Calculated properties

| Crystal | Symmetry | Case | Theory | Remark | Result | lab value |
|---|---|---|---|---|---|---|
| Al₃PAs₂ | P3m1 | +2% (101̄0) biaxial strain, out-of-plane dimension fixed | PET-OMat-S+D3(BJ) (machine-learned potential) | - | energy relative to the unstrained structure 9.866 meV/atom; mean in-plane normal stress in the tension-positive convention 3.461 GPa | - |
| alpha-Bi | - | (112̄0)-oriented surface, 13.8-Å-thick slab | r2SCAN+D3(BJ)-ATM | - | surface energy 0.55 J/m² | Bi (phase not stated): mean surface energy 0.5 J/m² (513 K) |
| Pd₂TiTe₂ | I4̄2d | - | r2SCAN+rVV10 | - | magnetization M 0.00 μ_B/atom | - |
| cubic perovskite YAlO₃ | - | under 15 GPa | GW (G0W0 from PBE) | - | computed lowest direct bandgap 5.433 eV | - |
| B₂SeS | R3m | - | r2SCAN+rVV10 | - | largest principal effective mass of holes 1.49 m_e; vertical energy spacing from the valence band edge to the next band below 1.01 eV; minimum energy separation to the next conduction band for states near the CBM 0.60 eV; smallest separation ΔE_min to the next band for near-edge hole states 0.91 eV; limited electron DOS mass 2.43 m_e | - |
| BeAl₂C₂ | I4̄2d | - | r2SCAN | - | magnetization M 0.00 μ_B/atom | - |
| YInCl₂ | - | 2D sheet, 2L, parallel orientation, Cl eclipsing Cl | PBE+D3(BJ) | - | DOS near EF (about ±0.2 eV) 0.979 states/eV per atom; interlayer binding energy of the bilayer 0.191 J/m² | - |
| γ-TiCu | - | under 1.5 GPa | LDA | - | DOS near EF (about ±0.2 eV) 0.594 states/eV per atom; mean carrier speed at the Fermi energy 3.879 10⁵ m/s | - |
| Y₂InCu₃O₆ | C2/m | - | HSE06 | doubtful: it includes the strain energy of another functional's geometry | mixing energy relative to YCuO₂ and InCuO₂ in the R3̄m structure 21.21 meV/atom | - |
| HfPoS | Pnma | - | r2SCAN | - | ρ 7.88 g/cm^3; energy relative to the most stable decomposition products -3 meV/atom; cohesive energy 5.07 eV atom⁻¹; N(EF) 0.13 per eV per atom | - |
| Pd3PbBiS2 | R-3m | - | r2SCAN | - | volume per atom 20.7 Å³/atom | - |
| TiFeRh₂ | Fm3̄m | - | r2SCAN | - | magnetization M 1.08 μ_B/atom | - |
| BaRh | Cmcm | - | r2SCAN | - | enthalpy of formation -0.22 eV atom⁻¹ | - |
| Li3Mn2In3O8 | R3m | - | r2SCAN+U | - | ρ 5.47 g/cm^3; energy relative to the most stable decomposition products 27 meV/atom | - |
| TiTaNb₂ | P4mm | - | PET-OMat-S (machine-learned potential) | - | elastic modulus C11 188.7 GPa; elastic modulus C12 121.3 GPa; elastic modulus C13 127.9 GPa; elastic modulus C33 171.7 GPa; elastic modulus C44 -9.94 GPa | - |
| Al₃P₂N | Imm2 | - | LDA | - | lowest zone-center optical phonon frequency (negative if imaginary) 141.7 cm⁻¹ | - |